Computed values

At the r2SCAN with spin–orbit coupling level, GaAlP2 in R3m shows a ni at 900 K of 1.3e+15 cm⁻³.
At the r2SCAN level, Pm₂O₃ in P3̄m1, No. 164 (T/K = 600) shows a lattice thermal conductivity κL in the a direction of 2.8 W/mK, a b-direction phonon thermal conductivity kph of 2.8 W/mK and a κL along c of 2.7 W/mK.
According to r2SCAN+U, the SrCr₂(P₂O₇)₂(001) surface in P1̄, No. 2 (outermost layer half a layer of SrCr, subsurface O, from the bulk band edges) has an E_vac − E_VBM of 4.62 eV.
At the r2SCAN+rVV10 shifted to the HSE06 gap level, NpOCl₃ in P4₂/mnm, No. 136 shows a theoretical onset energy in excess of the band gap Eg of 0.03 eV, an optical absorption edge at 10 μm⁻¹ (direct transitions only) of 3.64 eV, a direct optical absorption coefficient α at λ = 589 nm of 0.00 per μm and a photovoltaic efficiency limit of a 0.5 μm film from direct optical transitions of 7.6 %.
According to r2SCAN, the Ag₂AuGaF₆(010) surface in C2/m, No. 12 (film 4.3 angstroms in thickness) has an E_vac − E_VBM of 6.60 eV.
At the r2SCAN+U level, ZnCoO₃ in C2/c, No. 15 (T/K = 600) shows a cubic anharmonic force as a percentage of the harmonic force at classical thermal displacements of 21, a % of heat-carrying phonon scattering from 4ph processes of 11 and a Wigner coherence term as a percentage of total κL of 10.
At the r2SCAN level, Ti₂NbGa₃ in Cmmm, No. 65 shows a rigidity modulus of 75.4 GPa, a Young modulus of 191 GPa, a negative ratio of transverse to axial strain of 0.27, a density of 7.02 g cm⁻³, a bulk modulus under hydrostatic loading of 139 GPa and a universal anisotropic index of 1.2.
At the r2SCAN+U level, hexagonal Cs2NaFeF6 in R-3m shows an energy above hull (E_hull) of 0.0 meV per atom and a density of 4.43 g cm⁻³.
At the r2SCAN+rVV10 level, TlCu₂Br₈ in P1̄, No. 2 shows a V/N of 28.6 Å³/atom.
According to r2SCAN, Zr4IrN2 in Cmcm has a Fermi-level DOS including spin-orbit effects of 0.41 per eV per atom and an atomisation energy per atom including spin-orbit effects of 6.92 eV per atom.
According to r2SCAN, Y₆PO₁₂ in R3̄, No. 148 has a softest optical mode frequency at q = 0 (negative if unstable) of 109.3 cm-1.
At the r2SCAN+U+rVV10 level, RbK₂TiBr₆ in P1, No. 1 shows a saturation magnetisation μ_0M_s of 0.033 T.
According to r2SCAN+rVV10, TiNb2Te4Se2 in R3m has a m(Ti) of -0.08 μB.
At the r2SCAN+rVV10 level, Mg₃In₂Se₆ in R3, No. 146 shows a bulk modulus divided by modulus of rigidity of 2.27, a speed of longitudinal sound waves of 3.61 km/s, a transverse sound velocity of 1.90 km/s, a mean sound speed of 2.13 km/s, a TD of 209 K and a minimum lattice thermal conductivity κ_min of 0.45 W/mK.
According to PBEsol, Ag₂InBSe₄ in I4̄, No. 82 has a softest optical mode frequency at q = 0 (negative if unstable) of 18.33 cm-1, a κl,avg (300 K) of 0.734 W/mK, a c-axis lattice thermal conductivity at 300 K of 0.649 W/mK and a mean phonon thermal conductivity κph at 300 K, excluding phonon-isotope scattering of 0.739 W/mK.
At the r2SCAN level, Zr2BS in R-3m shows a Zr 4d PDOS at EF (states/eV/Zr atom) of 0.48, a B 2p PDOS at EF (states/eV/B atom) of 0.14 and a S 3p PDOS at EF (states/eV/S atom) of 0.10.
According to PBEsol, Mg₂ScCu₃ in P4/mmm, No. 123 (with the lattice vectors of Mg₂ScPd₃) has a softest optical mode frequency at q = 0 (negative if unstable) of 86.44 cm-1.
According to r2SCAN, Ti3CoPd2 in P4/mmm has an elastic stiffness constant C11 of 192 GPa, an elastic stiffness constant C12 of 114 GPa, an elastic stiffness constant C13 of 145 GPa, an elastic stiffness constant C33 of 221 GPa, an elastic stiffness constant C44 of 67.8 GPa and an elastic stiffness constant C66 of 55.5 GPa.
At the r2SCAN+U level, SrCrAsO₆ in P312, No. 149 shows a mean atoms-in-molecules (AIM) charge on Sr of 1.72 e, a mean atoms-in-molecules (AIM) charge on Cr of 2.20 e, a mean atoms-in-molecules (AIM) charge on As of 2.88 e and a mean atoms-in-molecules (AIM) charge on O of -1.13 e.
At the r2SCAN level, Li₃AuHg₂In₃ in P6̄2m, No. 189 shows a real part of the relative permittivity at 633 nm of -8.7 and an optical dielectric constant (imaginary part, 633 nm) of 22.
At the r2SCAN+rVV10 level, Sr₅Au₂N₂ in C2/m, No. 12 shows a rigidity modulus of 14.0 GPa, a Young modulus of 37.0 GPa, a negative ratio of transverse to axial strain of 0.32, a density of 5.47 g cm⁻³, a bulk modulus under hydrostatic loading of 34.0 GPa and a universal anisotropic index of 1.5.
At the r2SCAN level, GdH₂ in Fm3̄m, No. 225 shows a mean atoms-in-molecules (AIM) basin volume for Gd of 18.4 Å³ and a mean atoms-in-molecules (AIM) basin volume for H of 9.3 Å³.
At the r2SCAN+rVV10 level, K₂C₆O₄Br₂·2H₂O in P2₁/c, No. 14 shows a formation enthalpy of -0.88 eV per atom.
At the r2SCAN level, MgZnO₂ in Pna2₁, No. 33 shows a Fröhlich α for holes of 3.4 and a Fröhlich α for electrons of 1.1.